Ti<sub>2</sub>Cd (I4/mmm); PBE; electronic density of states near the Fermi level (within about 0.2 eV) 0.660 states/eV per atom
Sr<sub>2</sub>PdH<sub>3</sub> (Immm); r2SCAN; volume 16.9 Å³ per atom
In<sub>2</sub>Ga<sub>3</sub>AlSb<sub>6</sub> (Cm); r2SCAN (remark: doubtful: the gap is so narrow that the bands may be crossed or inverted); calculated E<sub>g</sub>^dir 0.036 eV
CsAsO2 (Pbcm); HSE06; calculated bandgap energy 5.09 eV
Pr2Ga (P63/mmc); r2SCAN (remark: 4f moments left out; the magnetic order is undecided); net magnetic moment μ 0.25 Bohr magnetons per atom
CaLa<sub>2</sub>VO<sub>6</sub> (P2<sub>1</sub>/c), double counting: following, kelvin: 1200; PBEsol+DMFT at 1200 K; spectral weight on magnetic ions normalised to the total at the poorer edge of the DMFT energy gap, assigned 0 if there is no gap or a broad band sets it 78 %
Rb<sub>3</sub>NbTe<sub>4</sub> (P-42<sub>1</sub>c); r2SCAN+rVV10; volume 42.1 Å³ per atom
LaNi<sub>3</sub>Pt<sub>2</sub> (Cmmm); r2SCAN; volume 15.8 Å³ per atom
alpha-magnesium hydride; HSE06; calculated bandgap energy 4.85 eV
SnBrF (Pnma); r2SCAN; high-frequency dielectric constant ε<sub>∞</sub> (r2SCAN) 4.36
monoclinic LiYO2 (P21/c); r2SCAN; crystal density 4.09 g/cc; energy relative to the most stable decomposition products 15 meV/atom; cohesive energy per atom 6.00 eV/atom [expt.: LiYO2 (phase not stated): density = 4.12 g/cm³]
Cs<sub>3</sub>FeCl<sub>5</sub> (Cmcm); r2SCAN+rVV10 (remark: the magnetic order is undecided); net magnetic moment μ 0.44 Bohr magnetons per atom